First-principles data

Task: estimate the r²SCAN+rVV10 result for Ba7LaRh3 [R3m, #160].
Answer: layer strain upon isolation from the bulk 0.0 %, bulk interlayer spacing 7.18 Å and shortest interlayer contact 4.48 Å